cubic Cd₃ZnS₄ (P4̄3m), sulfur-on-zinc antisite (SZn), growth conditions giving the lowest defect formation energy by r²SCAN with HSE06 band edges => formation energy (EF = Eg/2) 2.21 eV
rhombohedral Tl₃SbS₃ (R3m), oxygen on the sulfur site (OS), growth conditions giving the lowest defect formation energy by r²SCAN+rVV10 with HSE06 band edges => formation energy (EF = Eg/2) 0.57 eV
hexagonal SrCuAs (P6₃/mmc), carbon on the arsenic site (CAs), growth conditions giving the lowest defect formation energy by r²SCAN with HSE06 band edges (remark: further charges may be stable) => formation energy (EF = Eg/2) 2.42 eV
sulvanite-type Cu₃VSe₄, nitrogen on the selenium site (N(Se)), growth conditions giving the lowest defect formation energy by r²SCAN with HSE06 band edges (remark: further charges may be stable) => formation energy (EF = Eg/2) 1.90 eV
cubic Ag₃TaS₄ (P4̄3m), sulfur interstitial (Sᵢ), growth conditions giving the lowest defect formation energy by r²SCAN+rVV10 with HSE06 band edges (remark: further charges may be stable) => formation energy (EF = Eg/2) 1.42 eV
monoclinic Mg₂HgTe₃ (Cc), mercury vacancy (VHg), growth conditions giving the lowest defect formation energy by r²SCAN+rVV10 with HSE06 band edges (remark: further charges may be stable) => formation energy (EF = Eg/2) 1.44 eV
tetragonal CaZrV₂O₈ (I4̄m2), chromium on the zirconium site (Cr(Zr)), growth conditions giving the lowest defect formation energy by r²SCAN with HSE06 band edges => formation energy (EF = Eg/2) 2.68 eV
Bi2O2(TeO3) (Aem2), interstitial H, in the growth that favours it most by r²SCAN+rVV10 with HSE06 band edges => formation energy (EF = Eg/2) -0.18 eV
tetragonal LuTaO₄ (I4₁/a), titanium on the tantalum site (TiTa), growth conditions giving the lowest defect formation energy by r²SCAN with HSE06 band edges (remark: further charges may be stable) => formation energy (EF = Eg/2) -0.38 eV
chalcopyrite-type ZnGeP₂, phosphorus vacancy (VP), growth conditions giving the lowest defect formation energy by r²SCAN with HSE06 band edges (remark: further charges may be stable) => formation energy (EF = Eg/2) 1.77 eV
hexagonal CaCuP (P6₃/mmc), lithium on the calcium site (LiCa), growth conditions giving the lowest defect formation energy by r²SCAN with HSE06 band edges => formation energy (EF = Eg/2) -0.25 eV
tetragonal MgGa₂SnAs₄ (I4̄2m), chromium on the tin site (CrSn), growth conditions giving the lowest defect formation energy by r²SCAN+rVV10 with HSE06 band edges (remark: further charges may be stable) => formation energy (EF = Eg/2) 1.64 eV
tetragonal In₂AsP (P4̄m2), hydrogen interstitial (Hᵢ), growth conditions giving the lowest defect formation energy by r²SCAN+rVV10 with HSE06 band edges => formation energy (EF = Eg/2) 1.36 eV
cubic LiSr₂(CN₂)Br₃ (Fd3̄m), hydrogen interstitial (Hᵢ), growth conditions giving the lowest defect formation energy by r²SCAN with HSE06 band edges => formation energy (EF = Eg/2) 1.60 eV
tetragonal Mg₂TiO₄, titanium vacancy (VTi), growth conditions giving the lowest defect formation energy by r²SCAN with HSE06 band edges (remark: further charges may be stable) => formation energy (EF = Eg/2) 5.73 eV
hexagonal Al₅C₃N (P6₃/mmc), nitrogen vacancy (VN), growth conditions giving the lowest defect formation energy by r²SCAN with HSE06 band edges (remark: further charges may be stable) => formation energy (EF = Eg/2) 0.81 eV
HfO2 (Pca21), H on O's site, site 4a at 0.23 0.96 0.75, in the growth that favours it most by r²SCAN with HSE06 band edges (remark: further charges may be stable) => formation energy (EF = Eg/2) -0.41 eV
antifluorite Na₂Se, bromine on the selenium site (BrSe), growth conditions giving the lowest defect formation energy by r²SCAN+rVV10 with HSE06 band edges => formation energy (EF = Eg/2) -0.72 eV
Mg2TeSe (P3m1), Te on Se's site, in the growth that favours it most by r²SCAN+rVV10 with HSE06 band edges (remark: Its formation energy is below zero at every Fermi level, so either the crystal takes up this defect in bulk, or a competing phase that would limit it isn't listed) => formation energy (EF = Eg/2) -0.14 eV
trigonal CdZnSe₂ (P3m1), zinc vacancy (VZn), growth conditions giving the lowest defect formation energy by r²SCAN+rVV10 with HSE06 band edges => formation energy (EF = Eg/2) 1.19 eV
tetradymite-type Bi2Te2Se (R-3m), Pb on Bi's site, in the growth that favours it most by r²SCAN+rVV10 with HSE06 band edges => formation energy (EF = Eg/2) 0.20 eV
rhombohedral Sr₆YAl(BO₃)₆ (R3̄), holmium on the yttrium site (HoY), growth conditions giving the lowest defect formation energy by r²SCAN with HSE06 band edges (remark: further charges may be stable; Its formation energy is below zero at every Fermi level, so either the crystal takes up this defect in bulk, or a competing phase that would limit it isn't listed) => formation energy (EF = Eg/2) -0.55 eV
triclinic K₅Na₃Mo₄O₁₆ (P1), sodium vacancy (VNa), 1a position (0.34, 0.67, 0.68), optimal growth conditions for forming this defect by r²SCAN with HSE06 band edges => formation energy (EF = Eg/2) 0.62 eV
c-Zr₃N₄ (I4̄3d), carbon on the nitrogen site (CN), chemical potentials set by the host's decomposition products by r²SCAN with HSE06 band edges => formation energy (EF = Eg/2) 4.00 eV